DFT results

PBE0 predicts that a vacancy of In next to interstitial H in InGaZnO4 (P2/m) (an ordered alloy) (remark: the host may rearrange around v_In–H_i(+1)) has a transition level above valence band (+1/-1) of 1.47 eV. HSE06 predicts that Al on Si's site next to N on Si's site in diamond cubic Si (Fd-3m) (remark: at or just beyond a band edge in HSE06) has a transition level above valence band (-1/-2) of 1.19 eV and a transition level below conduction band (-1/-2) of -0.05 eV. HSE06 gives a nickel atom occupying a zinc lattice site in Cd2ZnS3 (Imm2) a transition level above valence band (0/-1) of 2.31 eV and a transition level below conduction band (0/-1) of 0.05 eV. r2SCAN gives a pair made of an interstitial fluorine atom and a titanium atom occupying a hafnium lattice site in monoclinic HfO2 (P2_1/c) (remark: Ti_Hf–F_i can rearrange into a lower defect) a transition level above valence band (-1/-2) of 3.50 eV and a transition level above valence band (-2/-3) of 4.57 eV. HSE06 gives a sulfur atom occupying a phosphorus lattice site in SrCa2P2 (P-3m1) a transition level above valence band (+1/0) of 2.26 eV and a transition level below conduction band (+1/0) of 0.06 eV. r2SCAN+rVV10 with HSE06 band edges gives Sb on Al's site in GaAlSb2 (R3m) a transition level above valence band (+2/+1) of 0.46 eV, a transition level below conduction band (+2/+1) of 0.59 eV, a transition level above valence band (+1/0) of 0.86 eV and a transition level below conduction band (+1/0) of 0.18 eV. r2SCAN with HSE06 band edges predicts that an interstitial hydrogen atom in GeAs2O4 (P2_1/c) (remark: further charges may be stable) has a transition level above valence band (+1/-1) of 1.84 eV and a transition level below conduction band (+1/-1) of 2.14 eV. HSE06 gives interstitial O in beta-B2O3 (Cmc21) a transition level above valence band (+1/0) of 2.41 eV, a transition level below conduction band (+1/0) of 8.23 eV, a transition level above valence band (0/-2) of 4.43 eV and a transition level below conduction band (0/-2) of 6.21 eV.